Calculated properties

Within r2SCAN with HSE06 band edges, Cu_{Mg} in rock-salt magnesium selenide [Fm-3m, #225] (remark: further charges may be stable) is found to have a 0–0 transition energy for electron capture starting from charge state 0 of 1.05 eV, a Franck–Condon shift for electron capture at charge 0 of 0.43 eV, an average phonon energy ⟨ħω⟩ for electron trapping at a defect of charge 0 of 26 meV, a lower-bound estimate of the Huang–Rhys parameter S for electron trapping in charge state 0 of 16.3, a classical activation energy for non-radiative electron capture by a centre of charge 0 of 0.23 eV and a PL band maximum ħω_max for radiative capture of a CBM electron in charge state 0 of 0.63 eV.
Experiment gives S (Fddd) a band gap of 2.6 eV (300 K). Within r2SCAN+rVV10, sulfur [P212121, #19] is found to have a calculated bandgap of 1.7 eV.
Within r²SCAN, pyrochlore iridate Eu2Ir2O7 is found to have a mean atomic volume of 12 A^3/atom.
Within r²SCAN, Cu7Ti10S20 [Cm, #8] is found to have a Cu-3d N(E_F) per eV per Cu atom of 0.093, a Ti-3d N(E_F) per eV per Ti atom of 1.23 and a S-3p N(E_F) per eV per S atom of 0.11.
Cd5SSe3Te [R3m, #160] was studied in PET-MAD-S 1.6 (machine-learned potential), where its lowest ω_opt(Γ) (< 0 if imaginary) equals 23.76 cm^-1.
K3Cu3Nb2Se8 [C2/c] was studied in r2SCAN+rVV10, where its calculated direct band gap equals 1.88 eV.
Conduction-band electrons in CaSeO4·2H2O [C2/c, #15] was studied in HSE06 with spin–orbit coupling, where its maximum power factor divided by relaxation time at room temperature equals 3.2 ×10¹⁰ W/(m K² s), its maximum power factor divided by relaxation time at 600 K equals 8.6 ×10¹⁰ W/(m K² s) and its maximum power factor divided by relaxation time at 900 K equals 15 ×10¹⁰ W/(m K² s).
Within r²SCAN, dimolybdenum nitride [R-3m, #166] is found to have a reflectance at a wavelength of 450 nm of 53 %, a reflectance at a wavelength of 550 nm of 48 %, a reflectance at a wavelength of 633 nm of 54 % and a reflectance at a wavelength of 650 nm of 56 %.
Within r2SCAN+rVV10, Rb3Y2NpTe6 [C2/m, #12] is found to have a mean Bader atomic volume of rubidium of 29.7 Å3, a mean Bader atomic volume of yttrium of 16.8 Å3, a mean Bader atomic volume of neptunium of 24.0 Å3 and a mean Bader atomic volume of tellurium of 50.5 Å3.
LaMg6Zn6 [Immm, #71] was studied in r²SCAN, where its resistivity ρ_a at room temperature equals 8.0 μΩ-cm, its ρ (I ∥ b) at room temperature equals 15 μΩ-cm and its c-axis resistivity at room temperature equals 20 μΩ-cm.
triniobium octachloride(0001) surface [P-3m1, #164] (Cl termination above 3 Cl, from the bulk band edges) was studied in HSE06, where its surface electron affinity (EA) equals 4.1 eV.
Within r²SCAN, SrPd2In5 [Immm, #71] is found to have a width of the photon-energy range with hyperbolic dispersion of 0.00 eV and an average interband ε₂ between 800 and 2500 nm of 43.
Ti_{Eu} in orthorhombic europium(III) fluoride (25% Ti-doped) was studied in PBEsol, where its total magnetic moment per cell equals 19 μ_B and its max. atomic spin moment m_s equals 6.266 μ_B.
Within r2SCAN+rVV10 with HSE06 band edges, Ba_{K} in K2LiInAs2 [Cmce, #64] (8f (0, 0.17, 0.73), growth conditions giving the lowest defect formation energy) is found to have a formation energy E_f of the defect with charge +1 for a Fermi level at the top of the valence band of -0.54 eV and a formation energy E_f of the defect with charge 0 for a Fermi level at the top of the valence band of 0.86 eV.
Sr2Mn2OSe2F2 [I4/mmm] was studied in r²SCAN, where its magnetic moment equals 0.0 Bohr magnetons per atom.
Within r²SCAN, Ba5Al5Pb [P-6m2, #187] is found to have a C11 of 59.1 GPa, a C12 of 14.4 GPa, a C13 of 18.8 GPa, a C33 of 61.2 GPa and a C44 of 18.5 GPa.